melt-quenched amorphous In14Ge9Sn6Se71 by r²SCAN with HSE06's shift (remark: a learned potential made the glass) => refractive index (1550 nm) 2.749
amorphous As30Ge24S26Se20 by r²SCAN with HSE06's shift (remark: a learned potential made the glass) => refractive index (1550 nm) 2.819